r2SCAN meta-GGA predicts that Ca$_{4}$NH$_{5}$ (Immm, #71) has a magnetic moment of 0.00 μB/formula unit.